Computed values

Within r2SCAN+rVV10, YB$_{12}$ (111) covered by Ag$_3$Sn (100) is found to have a minimum atom–atom distance between film and substrate of 2.51 Å.